1. Cu₃(PO₄)₂ (P1̄, No. 2): r2SCAN meta-GGA isochoric heat capacity (50 K) 34 J/(mol K), isochoric heat capacity (100 K) 90 J/(mol K), isochoric heat capacity (200 K) 170 J/(mol K), isochoric heat capacity (298 K) 218 J/(mol K), isochoric heat capacity (600 K) 285 J/(mol K), isochoric heat capacity (1000 K) 308 J/(mol K)
2. Sr2CoUO6 (P21/c): r2SCAN+U isochoric heat capacity (50 K) 42 J/(mol K), isochoric heat capacity (100 K) 106 J/(mol K), isochoric heat capacity (200 K) 178 J/(mol K), isochoric heat capacity (298 K) 209 J/(mol K), isochoric heat capacity (600 K) 238 J/(mol K), isochoric heat capacity (1000 K) 245 J/(mol K)
3. AsO2 (P-1): r2SCAN+rVV10 isochoric heat capacity (50 K) 8.7 J/(mol K), isochoric heat capacity (100 K) 21.3 J/(mol K), isochoric heat capacity (200 K) 40.8 J/(mol K), isochoric heat capacity (298 K) 53.1 J/(mol K), isochoric heat capacity (600 K) 67.5 J/(mol K), isochoric heat capacity (1000 K) 72.0 J/(mol K)
4. CuHg₂GaS₄ (I4̄, No. 82): r2SCAN meta-GGA isochoric heat capacity (50 K) 69.6 J/(mol K), isochoric heat capacity (100 K) 119.2 J/(mol K), isochoric heat capacity (200 K) 168.0 J/(mol K), isochoric heat capacity (298 K) 184.0 J/(mol K), isochoric heat capacity (600 K) 195.2 J/(mol K), isochoric heat capacity (1000 K) 198.4 J/(mol K)
5. YBiO3 (C2/c): r2SCAN meta-GGA isochoric heat capacity (50 K) 25.5 J/(mol K), isochoric heat capacity (100 K) 52.0 J/(mol K), isochoric heat capacity (200 K) 87.0 J/(mol K), isochoric heat capacity (298 K) 103.5 J/(mol K), isochoric heat capacity (600 K) 118.5 J/(mol K), isochoric heat capacity (1000 K) 122.5 J/(mol K)
6. NaTlAc₂Te₄ (P2/m, No. 10): r2SCAN+rVV10 isochoric heat capacity (50 K) 129.6 J/(mol K), isochoric heat capacity (100 K) 176.8 J/(mol K), isochoric heat capacity (200 K) 193.6 J/(mol K), isochoric heat capacity (298 K) 196.8 J/(mol K), isochoric heat capacity (600 K) 199.2 J/(mol K), isochoric heat capacity (1000 K) 199.2 J/(mol K)
7. TaRhGe (F-43m): r2SCAN meta-GGA isochoric heat capacity (50 K) 16.2 J/(mol K), isochoric heat capacity (100 K) 44.4 J/(mol K), isochoric heat capacity (200 K) 64.8 J/(mol K), isochoric heat capacity (298 K) 69.9 J/(mol K), isochoric heat capacity (600 K) 73.5 J/(mol K), isochoric heat capacity (1000 K) 74.4 J/(mol K)
8. CaAl₂C₂ (P3̄m1, No. 164): r2SCAN meta-GGA isochoric heat capacity (50 K) 4.5 J/(mol K), isochoric heat capacity (100 K) 25.5 J/(mol K), isochoric heat capacity (200 K) 66.0 J/(mol K), isochoric heat capacity (298 K) 89.5 J/(mol K), isochoric heat capacity (600 K) 114.0 J/(mol K), isochoric heat capacity (1000 K) 120.5 J/(mol K)
9. Mg₃TeSe₂ (Cc, No. 9): r2SCAN+rVV10 isochoric heat capacity (50 K) 46.8 J/(mol K), isochoric heat capacity (100 K) 88.2 J/(mol K), isochoric heat capacity (200 K) 126.6 J/(mol K), isochoric heat capacity (298 K) 138.6 J/(mol K), isochoric heat capacity (600 K) 147.0 J/(mol K), isochoric heat capacity (1000 K) 148.8 J/(mol K)
10. BaSrAg₂Te₂F₂ (P4mm, No. 99): r2SCAN meta-GGA isochoric heat capacity (50 K) 96.0 J/(mol K), isochoric heat capacity (100 K) 152.8 J/(mol K), isochoric heat capacity (200 K) 184.8 J/(mol K), isochoric heat capacity (298 K) 192.8 J/(mol K), isochoric heat capacity (600 K) 197.6 J/(mol K), isochoric heat capacity (1000 K) 199.2 J/(mol K)
11. TmBi (Fm-3m): r2SCAN+rVV10 isochoric heat capacity (50 K) 29.2 J/(mol K), isochoric heat capacity (100 K) 42.8 J/(mol K), isochoric heat capacity (200 K) 48.0 J/(mol K), isochoric heat capacity (298 K) 49.0 J/(mol K), isochoric heat capacity (600 K) 49.6 J/(mol K), isochoric heat capacity (1000 K) 49.8 J/(mol K)
12. La3CuSnSe7 (P63): r2SCAN+rVV10 isochoric heat capacity (50 K) 125 J/(mol K), isochoric heat capacity (100 K) 222 J/(mol K), isochoric heat capacity (200 K) 275 J/(mol K), isochoric heat capacity (298 K) 288 J/(mol K), isochoric heat capacity (600 K) 296 J/(mol K), isochoric heat capacity (1000 K) 299 J/(mol K)